Ho3RuC4 (Immm)
functional: r²SCAN
bulk modulus: 167 GPa